{"formula": "Sr0.083Ca0.917Ta2O6", "sg": "Pnma", "case": "random alloy", "xc": "HSE06", "Ec(k ≈ (0, 0.25, 0)) − E_VBM [eV]": 5.35}
{"formula": "In2.5Ga4.5Te10", "sg": "R32", "case": "random alloy", "xc": "HSE06", "Ec(k ≈ (0, 0.6, 0.48)) − E_VBM [eV]": 1.71, "band gap to the lowest conduction state at the zone centre (Γ) [eV]": 1.88}